| Compound | Space group | Theory | Unit cell volume [Å³] | Number of formula units Z | Volume per atom [Å³] |
|---|---|---|---|---|---|
| GaSbTa2O8 | #3 | MACE-MPA-0 (machine-learned potential) | 148.3 | 1 | 12.36 |